1. GaIn4Pt3Cs (P6/mmm): r²SCAN+rVV10 G 28 GPa, elastic modulus 69 GPa
2. RuMoV6 (Amm2): r²SCAN G 54.6 GPa, elastic modulus 151 GPa, Poisson's ratio 0.39, calculated density 7.74 g/cm3, hydrostatic bulk modulus 224 GPa, universal anisotropy factor AU 2.3